orthorhombic RuIrO$_{4}$ (space group #65) was studied in r2SCAN, where its net magnetic moment equals 0.00 μB per formula unit.
trigonal CaCu$_{2}$S$_{2}$ (space group #164) was studied in r2SCAN, where its net magnetic moment equals 0.00 μB per formula unit.
Within HSE06, trigonal BaIrGeO$_{6}$ (space group #149) (remark: not the ground state) is found to have a net magnetic moment of 3.00 μB per formula unit.
monoclinic RbTiSe$_{2}$ (space group #15) was studied in HSE03 (remark: other calculations of this phase find no net moment), where its net magnetic moment equals 1.0 μB per formula unit.
orthorhombic YTc$_{3}$Si$_{2}$ (space group #66) was studied in r2SCAN+rVV10 (remark: the magnetic order is undecided), where its net magnetic moment equals 0.00 μB per formula unit.
monoclinic BaSbTe$_{3}$ (space group #11) was studied in r2SCAN, where its net magnetic moment equals 0.00 μB per formula unit.
tetragonal scandium orthoniobate (space group #113) was studied in r2SCAN, where its net magnetic moment equals 0.00 μB per formula unit.
Within r2SCAN+U, orthorhombic Co$_{3}$OF$_{5}$ (space group #31) is found to have a net magnetic moment of 0.00 μB per formula unit.
tetragonal Sr$_{2}$Gd$_{5}$As$_{3}$Te$_{4}$ (space group #139) was studied in r2SCAN, where its net magnetic moment equals 0.00 μB per formula unit.
Within r2SCAN+U+rVV10, orthorhombic Ni$_{2}$PdSnO$_{5}$ (space group #25) is found to have a net magnetic moment of 0.00 μB per formula unit.
Within HSE06, orthorhombic BaCaZnS$_{3}$ (space group #62) is found to have a net magnetic moment of 0.00 μB per formula unit.
cubic YHO (space group F-43m) was studied in PBE, where its net magnetic moment equals 0.00 μB per formula unit.
Within r2SCAN, hexagonal W$_{4}$B$_{4}$C$_{3}$ (space group #194) is found to have a net magnetic moment of 0.00 μB per formula unit.
Within r2SCAN, Ba6Ga12O23(O2) (space group C2) is found to have a net magnetic moment of 0.00 μB per formula unit.
Within r2SCAN+rVV10, hexagonal Hf$_{3}$Se$_{4}$ (space group #176) is found to have a net magnetic moment of 0.00 μB per formula unit.
Within r2SCAN, Sr2ZnWO6 (space group P21/c) is found to have a net magnetic moment of 0.00 μB per formula unit.
rhombohedral BiMn$_{2}$InO$_{6}$ (space group #146) was studied in HSE06, where its net magnetic moment equals 8.0 μB per formula unit.
Within r2SCAN, monoclinic PdTa$_{2}$Se$_{5}$ (space group #12) is found to have a net magnetic moment of 0.00 μB per formula unit.
Within r2SCAN+rVV10, monoclinic Tl$_{3}$PuCl$_{6}$ (space group #14) is found to have a net magnetic moment of 5.0 μB per formula unit.
Ni2Pt3 (space group P-1) was studied in r2SCAN, where its net magnetic moment equals 2.88 μB per formula unit.
tetragonal Sr$_{4}$Sc$_{13}$Hf$_{6}$In$_{5}$C$_{8}$O$_{4}$ (space group #139) was studied in r2SCAN, where its net magnetic moment equals 0.00 μB per formula unit.
tetragonal Ti$_{4}$Ni$_{4}$Ge$_{7}$ (space group #139) was studied in r2SCAN, where its net magnetic moment equals 0.00 μB per formula unit.
monoclinic Na$_{4}$Ti$_{11}$O$_{24}$ (space group #12) was studied in r2SCAN, where its net magnetic moment equals 0.00 μB per formula unit.
orthorhombic NiCuAuSe (space group #63) was studied in r2SCAN+rVV10, where its net magnetic moment equals 0.83 μB per formula unit.
Within r2SCAN+D3, beta-manganese monosulfide (remark: in its own antiferromagnetic order) is found to have a net magnetic moment of 0.00 μB per formula unit.
Within r2SCAN+rVV10, tetragonal YHfNi (space group #129) is found to have a net magnetic moment of 0.00 μB per formula unit.
Within r2SCAN, orthorhombic TaGaSi (space group #43) is found to have a net magnetic moment of 0.00 μB per formula unit.
monoclinic Ge$_{4}$Te$_{3}$S (space group #13) was studied in r2SCANh, where its net magnetic moment equals 0.00 μB per formula unit.
Sr5Mn5O13 (space group P4/m) was studied in r2SCAN, where its net magnetic moment equals 0.00 μB per formula unit.
Within r2SCAN, rhombohedral trimagnesium dinitride (space group #167) is found to have a net magnetic moment of 0.00 μB per formula unit.
cubic calcium fluorotitanate (space group #225) was studied in r2SCAN0, where its net magnetic moment equals 0.00 μB per formula unit.
RbPaO3 (space group Pm-3m) was studied in HSE06, where its net magnetic moment equals 0.00 μB per formula unit.